RhSnS (P21/c) was studied in G0W0 with spin-orbit coupling, where its calculated E_gap equals 0.56 eV.
tetragonal Al₂BiP (I-42d) was studied in r²SCAN+rVV10, where its elastic modulus c11 equals 100 GPa, its elastic modulus c12 equals 47.9 GPa, its elastic modulus c13 equals 50.4 GPa, its elastic modulus c33 equals 98.1 GPa, its elastic modulus c44 equals 49.1 GPa and its elastic modulus c66 equals 46.9 GPa.
The (100) face of monoclinic Ga₆PAs₅ (C2) (11.9 Å film) was studied in HSE12 (remark: doubtful: it includes the strain energy of another functional's geometry), where its E_surf equals 0.70 J m-2.
MgHgSe2 (Cm) was studied in r²SCAN with spin–orbit coupling (remark: The undoped crystal's own electrons and holes change the coefficient by 10 μV/K or more up to 10¹⁸ per cm³ at 900 K, and the second set's often at heavier doping and lower temperature too. Those values hang on the gap, and on giving electrons and holes the same relaxation time. r2SCAN usually makes a gap too narrow. HSE06 gives these bands a gap of 1.43 eV), where its intrinsic thermopower along the most conductive direction at 600 K equals -485 μV/K, its intrinsic thermopower along the most conductive direction at 900 K equals -340 μV/K, its undoped Seebeck coefficient along the second-best conducting direction at 600 K equals -718 μV/K, its undoped Seebeck coefficient along the second-best conducting direction at 900 K equals -497 μV/K, its thermopower S at 600 K (undoped, direction of third-highest electrical conductivity) equals -742 μV/K and its thermopower S at 900 K (undoped, direction of third-highest electrical conductivity) equals -484 μV/K.
Within r2SCAN meta-GGA, tetragonal BaMgGaGe₂ (I-4m2) is found to have a (ρλ)_max (worst transport axis) of 33.1 ×10⁻¹⁶ Ω m².
Within r²SCAN+rVV10, trigonal MnPd₂O₆ (P-31m) is found to have an averaged Mn self-IFC of 391 N/m, an averaged Pd self-IFC of 611 N/m and an averaged O self-IFC of 246 N/m.
orthorhombic Li₂SnO₃ (Cmmm) was studied in optB86b-vdW, where its atomic volume equals 10.6 A^3/atom.
Within r2SCAN meta-GGA, orthorhombic TiRu₄Si₃ (Pmmm) is found to have an optical reflectivity R at 450 nm of 49 %, an optical reflectivity R at 550 nm of 48 %, an optical reflectivity R at 633 nm of 48 % and an optical reflectivity R at 650 nm of 48 %.